formula & space group & system & theory & remark & result & measured \\
\hline
Zn₂Sr₂O₂SeS & P3m1, trigonal & lanthanum dopant on a strontium site (LaSr), crystallographic site 1a located at 0, 0, 0 & DD-RSH-CAM & - & transition level above valence band (+1/0) 3.96 eV; transition level below conduction band (+1/0) 0.03 eV & - \\
Pb₂SeO₄F₂ & C2/c, monoclinic & - & DFT (r2SCAN) & - & rms displacement along one axis at 0 K (Pb) 0.038 Å; rms displacement along one axis at 0 K (Se) 0.040 Å; rms displacement along one axis at 0 K (O) 0.068 Å; rms displacement along one axis at 0 K (F) 0.073 Å & - \\
InHg₂Zr & P4/mmm, tetragonal & - & DFT (r2SCAN) & - & mean Bader basin volume (Zr) 16.3 Å³; mean Bader basin volume (Hg) 23.9 Å³; mean Bader basin volume (In) 21.5 Å³ & - \\
Al₅Ru₄Co & P4/mmm, tetragonal & Mössbauer signal from 99Ru nuclei & DFT (r2SCAN) & - & mean isomer shift against Ru metal -0.37 mm/s & - \\
Au/Ge (110) & - & - & r²SCAN with HSE06 band edges & - & electron barrier 0.60 eV; hole barrier 0.05 eV & Au on Ge: Schottky barrier for electrons = 0.59 eV (300 K, n-type; average where reported values spread), Schottky barrier for holes = 0.07 eV (Fermi level above valence maximum at interface, from Schottky barrier data) \\
ErS₂ & P4/nmm, tetragonal & valence-band holes & r²SCAN + spin-orbit coupling & The undoped crystal's own electrons and holes change the coefficient by 10 μV/K or more up to 10²⁰ per cm³ at 300 K, up to 10²¹ at 600 K and up to 10²¹ at 900 K, and the second set's often at heavier doping and lower temperature too. Those values hang on the overlap, and on giving electrons and holes the same relaxation time. r2SCAN can close a real gap & Seebeck coefficient at 300 K (doping 1e+18 per cm³) 1 μV/K; Seebeck coefficient at 300 K (doping 1e+19 per cm³) 1 μV/K; Seebeck coefficient at 300 K (doping 1e+20 per cm³) 1 μV/K; Seebeck coefficient at 300 K (doping 1e+21 per cm³) 0 μV/K & - \\
V₂BiNa₃O₈ & P2₁/c, monoclinic & - & DFT (r2SCAN) & - & mean Bader basin volume (Na) 8.8 Å³; mean Bader basin volume (Bi) 17.6 Å³; mean Bader basin volume (V) 7.6 Å³; mean Bader basin volume (O) 17.1 Å³ & - \\
MgS₂ & Pa3̄, cubic & electron transport & HSE06 + spin-orbit coupling & - & Seebeck coefficient at 600 K (doping 1e+18 per cm³) -734 μV/K; Seebeck coefficient at 600 K (doping 1e+19 per cm³) -536 μV/K; Seebeck coefficient at 600 K (doping 1e+20 per cm³) -340 μV/K; Seebeck coefficient at 600 K (doping 1e+21 per cm³) -156 μV/K & - \\
Y2Bi2O7 & Fd-3m & - & DFT (r2SCAN) & - & formation energy -2.25 eV per atom & - \\
Th₂NaRb₃S₆ & C2/m, monoclinic & - & r²SCAN+rVV10 & - & rms displacement along one axis at 298 K (Rb) 0.133 Å; rms displacement along one axis at 298 K (Na) 0.148 Å; rms displacement along one axis at 298 K (Th) 0.089 Å; rms displacement along one axis at 298 K (S) 0.108 Å & - \\
Na₃SbTe₃ & P2₁3, cubic & - & r²SCAN+rVV10 & - & bulk modulus 18 GPa & - \\
SnCuCa & F4̄3m, cubic & - & DFT (r2SCAN) & - & magnetic moment 0.00 μB per atom & - \\